DFT results

crystal  symmetry  theory  result
SrIr₂GaGe (strontium iridium gallium germanide)  P4/nmm  DFT (r2SCAN)  Vzz at the Sr nucleus 1.52 ×10²¹ V/m²; Sr quadrupolar asymmetry parameter ηQ 0.00; size of the Sr NMR quadrupolar coupling CQ 11.2 MHz; highest NQR transition frequency for Sr 1.87 MHz; Vzz at the Ga nucleus -1.24 ×10²¹ V/m²; Ga quadrupolar asymmetry parameter ηQ 0.00
intermetallic NbRuRhAu  Pmmm  DFT (r2SCAN)  Vzz at the Nb nucleus -1.16 ×10²¹ V/m²; Nb quadrupolar asymmetry parameter ηQ 0.71; size of the Nb NMR quadrupolar coupling CQ 8.94 MHz; highest NQR transition frequency for Nb 1.43 MHz; Vzz at the Ru nucleus -4.29 ×10²¹ V/m²; Ru quadrupolar asymmetry parameter ηQ 0.62
Na₄ThS₄ (sodium thorium sulfide)  C2/m  r²SCAN+rVV10  Vzz at the Th nucleus 16.9 ×10²¹ V/m²; Th quadrupolar asymmetry parameter ηQ 0.77; size of the Th NMR quadrupolar coupling CQ 1268 MHz; highest NQR transition frequency for Th 349 MHz
2H-CuInO2  P63/mmc  DFT (r2SCAN)  Vzz at the Cu nucleus -8.62 ×10²¹ V/m²; Cu quadrupolar asymmetry parameter ηQ 0.00; size of the Cu NMR quadrupolar coupling CQ 45.9 MHz; highest NQR transition frequency for Cu 22.9 MHz; Vzz at the In nucleus 7.78 ×10²¹ V/m²; In quadrupolar asymmetry parameter ηQ 0.00
Y₅Pd₂As (yttrium palladium arsenide)  I4/mcm  DFT (r2SCAN)  Vzz at the As nucleus 4.19 ×10²¹ V/m²; As quadrupolar asymmetry parameter ηQ 0.00; size of the As NMR quadrupolar coupling CQ 31.5 MHz; highest NQR transition frequency for As 15.7 MHz
intermetallic Y₁₇Al₁₂  I-43m  DFT (r2SCAN)  Vzz at the Al nucleus 2.16 ×10²¹ V/m²; Al quadrupolar asymmetry parameter ηQ 0.19; size of the Al NMR quadrupolar coupling CQ 7.66 MHz; highest NQR transition frequency for Al 2.28 MHz
Na₃Y₃NpS₈ (sodium yttrium neptunium sulfide)  R-3m  DFT (r2SCAN)  Vzz at the Na nucleus -0.137 ×10²¹ V/m²; Na quadrupolar asymmetry parameter ηQ 0.05; size of the Na NMR quadrupolar coupling CQ 0.344 MHz; highest NQR transition frequency for Na 0.172 MHz; Vzz at the Y nucleus 2.10 ×10²¹ V/m²; Y quadrupolar asymmetry parameter ηQ 0.41
FrAs₂Se₄  P-1  r²SCAN+rVV10  Vzz at the Fr nucleus -12.3 ×10²¹ V/m²; Fr quadrupolar asymmetry parameter ηQ 0.13
Li3AlF6  Pna21  DFT (r2SCAN)  Vzz at the Al nucleus 0.53 ×10²¹ V/m²; Al quadrupolar asymmetry parameter ηQ 0.24; size of the Al NMR quadrupolar coupling CQ 1.87 MHz; highest NQR transition frequency for Al 0.556 MHz
Pd₈Zn₂Se (palladium zinc selenide)  P4/mmm  DFT (r2SCAN)  Vzz at the Zn nucleus -0.08 ×10²¹ V/m²; Zn quadrupolar asymmetry parameter ηQ 0.00; size of the Zn NMR quadrupolar coupling CQ 0.229 MHz; highest NQR transition frequency for Zn 0.069 MHz; Vzz at the Se nucleus -1.21 ×10²¹ V/m²; Se quadrupolar asymmetry parameter ηQ 0.00
Ba2PdPt4Ge3  P-4m2  DFT (r2SCAN)  Vzz at the Ba nucleus -1.94 ×10²¹ V/m²; Ba quadrupolar asymmetry parameter ηQ 0.33; size of the Ba NMR quadrupolar coupling CQ 11.1 MHz; highest NQR transition frequency for Ba 5.64 MHz; Pd quadrupolar asymmetry parameter ηQ 0.00
C2H10CrN2O4  P212121  r²SCAN+U+rVV10  Vzz at the Cr nucleus 1.54 ×10²¹ V/m²; Cr quadrupolar asymmetry parameter ηQ 0.73; size of the Cr NMR quadrupolar coupling CQ 5.57 MHz; highest NQR transition frequency for Cr 3.02 MHz
AgRh₄Te₈ (silver rhodium telluride)  F-43m  r²SCAN+rVV10  Vzz at the Ag nucleus 0.00 ×10²¹ V/m²; Vzz at the Rh nucleus -2.01 ×10²¹ V/m²; Rh quadrupolar asymmetry parameter ηQ 0.00
Fe₃V₂W(PO₄)₆  R3  r²SCAN+U  Vzz at the W nucleus -34.0 ×10²¹ V/m²; W quadrupolar asymmetry parameter ηQ 0.00
Y₈PtTe₄S₃  R-3m  r²SCAN+rVV10  Vzz at the S nucleus 1.52 ×10²¹ V/m²; S quadrupolar asymmetry parameter ηQ 0.70; size of the S NMR quadrupolar coupling CQ 2.55 MHz; highest NQR transition frequency for S 1.37 MHz
Co6Ga5Ge  Cmmm  DFT (r2SCAN)  Vzz at the Ge nucleus 0.94 ×10²¹ V/m²; Ge quadrupolar asymmetry parameter ηQ 0.31; size of the Ge NMR quadrupolar coupling CQ 4.47 MHz; highest NQR transition frequency for Ge 0.739 MHz
Mg₂As (magnesium arsenide)  I4/mmm  DFT (r2SCAN)  Vzz at the As nucleus -2.52 ×10²¹ V/m²; As quadrupolar asymmetry parameter ηQ 0.00; size of the As NMR quadrupolar coupling CQ 18.9 MHz; highest NQR transition frequency for As 9.46 MHz
YOF  P21/c  DFT (r2SCAN)  Vzz at the F nucleus -2.17 ×10²¹ V/m²; F quadrupolar asymmetry parameter ηQ 0.93
CoFeCm₂O₆  P2₁/c  r²SCAN+U  Vzz at the Co nucleus -1.83 ×10²¹ V/m²; Co quadrupolar asymmetry parameter ηQ 0.54; size of the Co NMR quadrupolar coupling CQ 18.5 MHz; highest NQR transition frequency for Co 3.85 MHz; Vzz at the Fe nucleus -0.88 ×10²¹ V/m²; Fe quadrupolar asymmetry parameter ηQ 0.80
ScCu2Ga3  Immm  DFT (r2SCAN)  Vzz at the Sc nucleus 2.51 ×10²¹ V/m²; Sc quadrupolar asymmetry parameter ηQ 0.13; size of the Sc NMR quadrupolar coupling CQ 13.4 MHz; highest NQR transition frequency for Sc 2.86 MHz
CaNbF6  C2  DFT (r2SCAN)  Vzz at the Ca nucleus -1.54 ×10²¹ V/m²; Ca quadrupolar asymmetry parameter ηQ 0.60; size of the Ca NMR quadrupolar coupling CQ 1.52 MHz; highest NQR transition frequency for Ca 0.314 MHz; Vzz at the Nb nucleus -12.1 ×10²¹ V/m²; Nb quadrupolar asymmetry parameter ηQ 0.08
intermetallic Pd₂Cu₃Zn₃  Pmmm  DFT (r2SCAN)  Vzz at the Pd nucleus -2.71 ×10²¹ V/m²; Pd quadrupolar asymmetry parameter ηQ 0.87; size of the Pd NMR quadrupolar coupling CQ 43.3 MHz; highest NQR transition frequency for Pd 11.7 MHz
RbNaMgO₂ (rubidium sodium magnesium oxide)  C2/c  DFT (r2SCAN)  Vzz at the O nucleus -1.53 ×10²¹ V/m²; O quadrupolar asymmetry parameter ηQ 0.75; size of the O NMR quadrupolar coupling CQ 0.947 MHz; highest NQR transition frequency for O 0.261 MHz
intermetallic LaZn₂  P6₃/mmc  DFT (r2SCAN)  Vzz at the La nucleus 5.44 ×10²¹ V/m²; La quadrupolar asymmetry parameter ηQ 0.00; size of the La NMR quadrupolar coupling CQ 27.1 MHz; highest NQR transition frequency for La 5.80 MHz